Simulation summary

## BaNi₂Si (Pmmn)
DFT (r2SCAN) results
unit-cell volume (8 atoms): 158.1 Å³
volume per atom: 19.76 Å³

## Ta₅Mo₂C₅ (I4/mmm)
DFT (r2SCAN) results
conventional cell volume (24 atoms): 287.5 Å³

## HfNb₃C₂N₂ (P6̄m2)
DFT-PBE results
volume of the unit cell: 89.97 Å³
number of atoms in the cell: 8

## ordered Sn₀.₂Si₀.₈ (Cm)
MACE-MPA-0 (machine-learned potential) results
unit cell volume (20 atoms): 463.4 Å³

## Mn₃NiP (P4/mmm)
DFT-PBE results
remark: not the ground state
unit cell volume (5 atoms): 78.69 Å³

## ScBi₂AlO₆ (R3)
MACE-MPA-0+D3(BJ) (machine-learned potential) results
volume of the unit cell (hexagonal axes): 375.1 Å³
number of formula units Z: 3

## VPO₅ (C2/c)
LAK results
unit cell volume: 313.0 Å³
number of atoms in the cell: 28
volume per atom: 11.18 Å³

## Hf₂Ta₂C₃ (C2/m)
DFT (r2SCAN) results
unit-cell volume: 185.9 Å³
number of atoms in the cell: 14

## MnP-type PtGe
DFT-PBEsol results
volume of the unit cell: 129.4 Å³
number of formula units Z: 4

## Ag₂MnCl₄ (Cmmm)
HSE06+D3 results
unit-cell volume: 321.9 Å³
number of formula units Z: 2
volume per atom: 22.99 Å³

## LiMnAs (P4/nmm)
MACE-MPA-0 (machine-learned potential) results
remark: not the ground state
cell volume: 98.27 Å³
number of formula units Z: 2

## Ta₃TiW₂Pt₂ (I4mm)
DFT (r2SCAN) results
volume of the conventional unit cell (Z = 2): 263.9 Å³

## SnPO₃Cl₃ (C2/m)
DFT (r2SCAN) results
cell volume V (Z = 4): 691.8 Å³

## SnMoSSe₃ (Pm)
rev-vdW-DF2 results
unit cell volume (6 atoms): 143.9 Å³
volume per atom: 23.98 Å³

## Li₂MgIn (Fm3̄m)
LAK results
cell volume: 308.7 Å³
number of formula units Z: 4

## Rh2Pd3 (R-3m)
PET-OMat-S (machine-learned potential) results
conventional cell volume (hexagonal axes): 221.6 Å³
number of atoms in the cell: 15

## TiNiSi₄ (R3̄m)
DFT-PBEsol results
volume of the unit cell (hexagonal axes): 260.0 Å³
number of formula units Z: 3

## BiSbTe₂O₇ (C2)
DFT-PBEsol results
volume of the conventional unit cell (22 atoms): 347.8 Å³

## In2PBi (P3m1)
DFT-PBEsol results
volume of the unit cell (8 atoms): 249.5 Å³

## bcc Tl
MACE-MPA-0 (machine-learned potential) results
conventional cell volume (2 atoms): 63.37 Å³

## ordered Sn₀.₁₂₅Si₀.₈₇₅ (P4̄3m)
DFT-PBEsol results
cell volume V (8 atoms): 172.8 Å³

## ZnZr₆N₃ (P2₁/m)
DFT (r2SCAN) results
unit cell volume: 319.6 Å³
number of formula units Z: 2

## gamma-InSe
HSE06+D3 results
unit cell volume (hexagonal axes): 360.8 Å³
number of formula units Z: 6

## LiSnAs (R3̄m)
DFT (LDA) results
cell volume (hexagonal axes, 18 atoms): 379.4 Å³
volume per atom: 21.08 Å³

## GaAsO4 (Cmmm)
SevenNet-0 (machine-learned potential) results
unit-cell volume (12 atoms): 120.7 Å³

## PdWO₄ (Cmmm)
rev-vdW-DF2 results
cell volume V: 151.9 Å³
number of atoms in the cell: 12

## Fe₂TaIn (Fm3̄m)
DFT-PBEsol results
volume of the unit cell (Z = 4): 221.0 Å³

## GeS₂-II
SevenNet-0 (machine-learned potential) results
remark: doubtful: it relaxed to a cell whose proportions differ from the given one's by over 8%
cell volume V: 300.9 Å³
number of atoms in the cell: 12

## Cu6ZnGe (P-6m2)
DFT (r2SCAN) results
volume of the unit cell: 96.72 Å³
number of atoms in the cell: 8

## TiTa₂Mo (Immm)
PET-OMat-S (machine-learned potential) results
volume of the unit cell: 138.5 Å³
number of atoms in the cell: 8

## TiWS₄ (P1)
r2SCAN+rVV10 results
unit-cell volume: 340.9 Å³
number of formula units Z: 3
volume per atom: 18.94 Å³

## Ru₃Ni (Imm2)
hybrid DFT (HSE06) results
cell volume: 100.9 Å³
number of formula units Z: 2